Computed values

Crystal  Symmetry  Theory  Energy above hull (E_hull) [meV atom⁻¹]  Atomisation energy per atom [eV atom⁻¹]  Total density of states (TDOS) at EF [per eV per atom]  γ_band [mJ/(mol K²)]  Calculated density [g cm⁻³]  Spin-orbit-corrected formation energy per atom [eV atom⁻¹]
Sc6AsTe3Se2  C2/m  r2SCAN meta-GGA  42  4.79  0.49  13.9  5.35  -1.542